Calculated properties

| compound | space group | case | functional | result |
|---|---|---|---|---|
| MgIr2Zn6 | R-3m, rhombohedral | (11-20) slab, film 7.3 angstroms in thickness | HSE06 hybrid DFT | calculated energy gap 0.00 eV |
| MoPd6Cu | P4/mmm, tetragonal | - | r2SCAN meta-GGA | bare Drude plasma energy 3.19 eV; lowest of the three principal unscreened plasma energies 2.13 eV; lowest plasmon energy 8.37 eV; −ε_1/ε_2 at 633 nm 0.41; total solar absorptance of an opaque surface 31 %; luminous transmittance of a 10 nm thick film 12 % |
| Zr3Mn | Cmcm | - | r2SCAN meta-GGA | bulk resistivity times mean free path along the axis where the product is largest 34.7 ×10⁻¹⁶ Ω m² |
| InGa3As2Sb2 | Amm2, orthorhombic | - | DFT (PBEsol) | bulk elastic modulus 55 GPa |
| YSc2Pd4Al | R-3m, rhombohedral | - | r2SCAN meta-GGA | volume-normalized absorption cross section of a small nanosphere in water (400–700 nm) 26 μm²/μm³; volume-normalized absorption cross section of a small nanosphere in water (700–1350 nm) 6.2 μm²/μm³ |
| BaRhGe | P2_1/c, monoclinic | - | r2SCAN meta-GGA | Ba-5d N(E_F) per eV per Ba atom 0.22; Rh-4d N(E_F) per eV per Rh atom 0.32; Ge-4s N(E_F) per eV per Ge atom 0.017; Ge-4p N(E_F) per eV per Ge atom 0.35 |
| Y3RhIn5 | P-62m, hexagonal | - | r2SCAN meta-GGA | 11 component of the elastic stiffness tensor in Voigt notation 132 GPa; 12 component of the elastic stiffness tensor in Voigt notation 47.5 GPa; 13 component of the elastic stiffness tensor in Voigt notation 52.0 GPa; 33 component of the elastic stiffness tensor in Voigt notation 124 GPa; 44 component of the elastic stiffness tensor in Voigt notation 60.3 GPa |
| LaY2Ir | Pnma, orthorhombic | - | r2SCAN meta-GGA | density of states at the Fermi energy including spin-orbit interaction 0.77 per eV per atom; cohesion energy calculated with SO coupling 5.17 eV atom⁻¹ |
| C13H15NO4S | P21 | - | r2SCAN+rVV10 | E_hull 208 meV per atom; cohesive energy 4.80 eV atom⁻¹; density 1.48 g cm⁻³ |
| MgMnB4 | Pbam, orthorhombic | - | r2SCAN meta-GGA | bulk elastic modulus 193 GPa |
| Ho2Ni2In | P4/mbm, tetragonal | - | r2SCAN meta-GGA | Ho 5d electron count per atom (filled states) 2.2; occupied Ho 5d band centre relative to E_F -2.27 eV; Ni 3d electron count per atom (filled states) 8.9; occupied Ni 3d band centre relative to E_F -1.77 eV; In 5s electron count per atom (filled states) 1.1; occupied In 5s band centre relative to E_F -6.02 eV |
| Ba3LaScS6 | R-3c, rhombohedral | at a temperature of 600 K | r2SCAN+rVV10 | frequency ω at which the normalized cumulative κ_L reaches 50% 37 cm^-1; frequency ω at which the normalized cumulative κ_L reaches 90% 126 cm^-1 |